Calculations on cubic Pb2AlSbO6 [Fm-3m, No. 225] with r2SCAN yield a volume of the conventional unit cell of 480.8 Å³, a number of atoms in the cell of 40 and a volume per atom of 12.02 Å³.
With r²SCAN-L, we obtain for trigonal YPd2CuGa2 [P-3m1, No. 164] a volume of the conventional unit cell of 103.2 Å³ and a number of formula units Z of 1.
With r²SCAN+SOC, we obtain for tetragonal LaTiSb2 [P4/nmm, No. 129] a volume of the conventional unit cell (Z = 2) of 213.5 Å³.
Calculations on elpasolite Cs2NaTmF6 with PBE yield a volume of the conventional unit cell (Z = 4) of 765.6 Å³ and a volume per atom of 19.14 Å³.
Calculations on MgAlSi [P4/nmm] with r2SCAN yield a volume of the conventional unit cell (6 atoms) of 107.1 Å³ and a volume per atom of 17.85 Å³.
Calculations on hexagonal La2YAlO6 [P-6m2, No. 187] with r2SCAN yield a volume of the conventional unit cell (10 atoms) of 151.7 Å³.
With PBEsol, we obtain for TlSeS [P21/c] a volume of the conventional unit cell (Z = 4) of 341.2 Å³.
With HSE06, we obtain for orthorhombic Pt2TiO6 [Cmmm, No. 65] a volume of the conventional unit cell of 380.9 Å³ and a number of formula units Z of 4.
Calculations on rhombohedral SiSn [R-3m, No. 166] with PBEsol yield a volume of the conventional unit cell (hexagonal axes) of 322.3 Å³ and a number of formula units Z of 6.
Calculations on tetragonal CsK5O2I2 [P4/mmm, No. 123] with r²SCAN+rVV10 yield a volume of the conventional unit cell of 310.3 Å³ and a number of formula units Z of 1.
Calculations on orthorhombic Pd3Au4 [Immm, No. 71] with PBEsol yield a volume of the conventional unit cell of 222.5 Å³ and a number of atoms in the cell of 14.
Calculations on rhombohedral Ti2PbN [R-3m, No. 166] with r²SCAN+SOC yield a volume of the conventional unit cell (hexagonal axes, 12 atoms) of 183.0 Å³ and a volume per atom of 15.25 Å³.